First-principles data

SrYMg6 (space group Amm2); r²SCAN; incompressibility: 34 GPa
alpha-ZnP2O6 (space group C2/c), S on O's site, site 8f at 0.12 0.07 0.66, in the growth that favours it most; r2SCAN with HSE06 band edges (remark: further charges may be stable); defect formation energy with E_F halfway between the VBM and CBM: 1.08 eV
Cd5OS4 (space group I-4m2), interstitial H; DD-RSH-CAM; ε(+/0) − E_v: 2.25 eV; E_c − ε(+/0): 0.02 eV
C32H36FeN4 (space group P-1); r2SCAN+rVV10; Fe atomic magnetic moment μ(Fe): 1.76 μB